Simulation summary

A 2D slab of CuSnO₂ (space group P4mm, #99) (4 layers) was studied in rev-vdW-DF2 (remark: doubtful), where its cleavage energy Ecl equals 0.37 J m⁻².
Within PBE+D3(BJ), a sheet of TiPtSe3Te (space group Cm) (4 layers) is found to have a cleavage energy Ecl of 0.54 J m⁻².
A sheet of Sb2SeTe2 (space group R3m) (1 layer) was studied in PBE+D3(BJ), where its cleavage energy Ecl equals 0.48 J m⁻².
A 2D slab of Sn₂GeSe₆ (space group C2/m, #12) (2 layers) was studied in PBE+D3(BJ), where its cleavage energy Ecl equals 0.39 J m⁻².
A 2D slab of ordered GaSe₀.₂₅S₀.₇₅ (space group Cm, #8) (2 layers) was studied in r2SCAN+D3(BJ), where its cleavage energy Ecl equals 0.27 J m⁻².
A 2D slab of 3R-molybdenum(IV) selenide (space group R3m, #160) (1 layer) was studied in PBE+D3(BJ), where its cleavage energy Ecl equals 0.56 J m⁻².
Within vdW-DF, a sheet of WS2 (space group P63/mmc) (3 layers) is found to have a cleavage energy Ecl of 0.32 J m⁻².
A 2D slab of BiSb₃Te₆ (space group Pm, #6) (2 layers) was studied in MACE-MPA-0+D3(BJ) (machine-learned potential), where its cleavage energy Ecl equals 0.50 J m⁻².
A sheet of rhombohedral graphite (C) (space group R-3m) (2 layers) was studied in PET-OMAD-S (machine-learned potential) (remark: doubtful: it includes the strain energy of another functional's geometry), where its cleavage energy Ecl equals -0.04 J m⁻².
Within PET-OMAD-S+D3(BJ) (machine-learned potential), a 2D slab of InTaS₂Se₂ (space group Pm, #6) (2 layers) is found to have a cleavage energy Ecl of 0.73 J m⁻².
Within PBE+D3(BJ), a 2D slab of yttrium monochloride (space group R-3m, #166) (1 layer) is found to have a cleavage energy Ecl of 0.24 J m⁻².
A 2D slab of 4H-stannic sulfide (2 layers) was studied in PBEsol+D3(BJ), where its cleavage energy Ecl equals 0.62 J m⁻².
Within r2SCAN+D3(BJ), a 2D slab of ordered Zr₀.₇₅Ti₀.₂₅Se₂ (space group Pmm2, #25) (1 layer) is found to have a cleavage energy Ecl of 0.33 J m⁻².
Within PET-MAD-S 1.6+D3(BJ) (machine-learned potential), a 2D slab of H₂ZnO₂ (space group P-3m1, #164) (3 layers) is found to have a cleavage energy Ecl of 0.62 J m⁻².
A 2D slab of BiSbN₂F₂ (space group C2/c, #15) (1 layer) was studied in PET-MAD-S 1.6+D3(BJ) (machine-learned potential), where its cleavage energy Ecl equals 0.52 J m⁻².
Within r2SCAN+D3(BJ), a 2D slab of WAsBr (space group P6₃mc, #186) (2 layers) is found to have a cleavage energy Ecl of 0.80 J m⁻².